Computed values

Ru3TiHf (space group P4mm, no. 99) by SCAN+rVV10 -> DOS within ~0.2 eV of E_F 1.015 states/eV per atom